Calculated properties

crystal  space group  method  remark  total spin moment [μB/formula unit]
MoN  P-43m  r2SCAN  -  0.00
YCu3Te3  R-3  r2SCAN  -  0.00
NiMnSe3S  Cm, No. 8  HSE06  doubtful; another spin order may be lower  2.54
neodymium nitride  P6_3mc, No. 186  r2SCAN  4f moments left out  0.00
Ta2Co21B6  Fm-3m  PBE  -  19.04
Pb4SeCl6  Cm, No. 8  r²SCAN+rVV10  -  0.00
InTaO3  Pm-3m  r2SCAN  -  0.00
zirconium vanadium telluride (Zr2VTe6)  C2/m, No. 12  rVV10  other calculations of this phase find no net moment  1.59